Simulation summary

PBEsol with the coupling to phonons gives Mg2TiIn4 in Cmmm a γ of 18.11 mJ/(mol K²). PBEsol with the coupling to phonons gives Li<sub>2</sub>Zr<sub>3</sub>N<sub>4</sub> in R-3m a γ of 9.51 mJ/(mol K²).